PBEsol run on Zr2PdSb3 in P-4m2, no. 115, -1.5% biaxial strain in the (001) plane finished: DOS near EF (about ±0.2 eV) = 0.525 states/eV per atom, strain energy per atom = 5.361 meV/atom, mean in-plane normal stress in the tension-positive convention = -2.749 GPa
HSE06 + spin-orbit coupling run on Al0.5625Ga0.4375As0.625P0.0625Sb0.3125/Hg0.125Mg0.875S0.125Se0.875 on Hg0.4375Cd0.5625S(110) finished: VBO (Al0.5625Ga0.4375As0.625P0.0625Sb0.3125 relative to Hg0.125Mg0.875S0.125Se0.875) = 1.690 eV, calculated band gap of Al0.5625Ga0.4375As0.625P0.0625Sb0.3125 = 1.333 eV, calculated band gap of Hg0.125Mg0.875S0.125Se0.875 = 2.697 eV
r2SCAN run on Ba9B60O20 in P21 finished: D_calc = 4.12 g/cm^3, energy relative to the most stable decomposition products = 47 meV/atom, crystal binding energy relative to isolated atoms = 6.32 eV/atom
r2SCAN+rVV10 shifted to the HSE06 gap run on Na2BaBiH in P4/mmm finished: refractive index for 589 nm light polarised normal to the c axis = 3.59, real part of the refractive index for E ∥ c at 589 nm = 3.74
r2SCAN run on Y3Mg2Pt3In in Amm2, no. 38 finished: N_4d(EF) of Y in states/(eV·Y atom) = 1.02, N_5d(EF) of Pt in states/(eV·Pt atom) = 0.18, N_5s(EF) of In in states/(eV·In atom) = 0.053, N_5p(EF) of In in states/(eV·In atom) = 0.79
r2SCAN+rVV10 run on Rb3Pb2NpSe6 in C2/m, 237Np Mössbauer spectrum finished: Np Mössbauer shift δ (w.r.t. NpAl2) = -6 mm/s
r2SCAN+U run on Ba4CaCu2V4F28 in C2, no. 5 finished: magnetic moment at the Cu site = -0.74 Bohr magnetons
r2SCAN+rVV10 run on TlSbH2Cl8 in P-1, no. 2 finished: electron DOS mass mde = 8.1 m_0, CB effective density of states at room temperature = 5.8e+20 cm^-3, ΔE to next CB = 2.44 eV, hole eff. mass = 1.6 m_0, mh* (DOS) = 4.9 m_0, 300 K effective density of valence-band states NV = 2.7e+20 cm^-3